First-principles data

## single-layer SnS2 on a Co(0001) electrode
r²SCAN+rVV10 results
remark: the sheet didn't stay whole
unrelaxed work of adhesion: 3.328 J m⁻²
interfacial spacing: 1.787 Å
WF of the contact: 5.149 eV
vacuum level with the sheet relative to that without it: 0.088 eV

## AlGaF6 in R-3, at 600 K
r²SCAN results
frequency at 50% cumulative lattice thermal conductivity: 98 cm^-1
frequency at 90% cumulative lattice thermal conductivity: 311 cm^-1

## Sn3PdRu2Sc3 in P-62m
r²SCAN results
real part of the relative permittivity at 633 nm: 6.8
optical dielectric constant (imaginary part, 633 nm): 17

## Tl2BaCr2O8 in R-3m
r²SCAN results
modulus of rigidity: 11.2 GPa
Young's modulus: 31.0 GPa
Poisson's ratio ν: 0.38
D_calc: 6.08 g/cm^3
incompressibility K: 43.1 GPa
universal anisotropy index A^U: 1.3